Compound	Space group	System	Method	Remark	Result
Fe$_{5}$Rh	Cmmm	-	r2SCAN	metallic, and in good metals electrons carry most of the heat	Pugh ratio (K/G) 2.46; compressional wave velocity 5.86 km/s; shear-wave speed c$_{s}$ 3.01 km/s; mean sound speed 3.37 km/s; Debye temp. 435 K; minimal lattice thermal conductivity (k$_{min}$) 1.2 W/mK
EuGe2-type BaSi$_{2}$(10$\bar{1}$1) surface	-	-	r2SCAN	-	workfunction 3.0 eV
CaMgAu$_{6}$	Pmm2	-	r2SCAN	-	ρλ along the worst axis 14.3 ×10⁻¹⁶ Ω m²
AlVO$_{4}$	P2/c	-	r2SCAN shifted to the HSE06 gap	-	absorption threshold for vertical transitions at α = 1 μm⁻¹ 2.86 eV; calculated absorption threshold measured from the band-gap energy 0.06 eV; absorption threshold for vertical transitions at α = 10 μm⁻¹ 3.35 eV; absorption coefficient at 589 nm from direct transitions 0.00 per μm; maximum theoretical PV efficiency for a 0.5-micrometer-thick absorber (direct absorption only) 6.0 %
CoNi2AuN	P4/mmm	-	r2SCAN	-	ρλ along the worst axis 16.3 ×10⁻¹⁶ Ω m²; spin polarization of the current 10 %
InAl$_{2}$F$_{9}$	P321	600 K	r2SCAN	-	phonon thermal conductivity along the a axis 2.0 W/mK; lattice contribution to the b-axis thermal conductivity 2.0 W/mK; lattice thermal conductivity κ$_{l}$ in the c direction 2.9 W/mK
C$_{18}$H$_{14}$BrNO$_{2}$	P$\bar{1}$	-	HSE06	-	calculated electronic band gap 3.0 eV
RhTe$_{6}$Br$_{3}$	R$\bar{3}$c	-	r2SCAN+rVV10 shifted to the HSE06 gap	-	calculated absorption threshold measured from the band-gap energy 0.23 eV; absorption threshold for vertical transitions at α = 10 μm⁻¹ 2.15 eV; absorption coefficient at 589 nm from direct transitions 8.8 per μm; maximum theoretical PV efficiency for a 0.5-micrometer-thick absorber (direct absorption only) 21.0 %
Zr$_{4}$C	Pm$\bar{3}$m	-	PBEsol	-	formation enthalpy -0.3 eV per atom
Ag$_{2}$SbS$_{3}$	Imm2	-	r2SCAN+rVV10	-	formation enthalpy -0.2 eV per atom
Al2WSi2O3N4	P3m1	-	r2SCAN	-	average volume per atom 10 Å3/atom
Pt2NiAl4	R-3m	-	SevenNet-0 (machine-learned potential)	-	wavenumber of the lowest-lying optical phonon at the Brillouin zone centre (negative if imaginary) 48.59 1/cm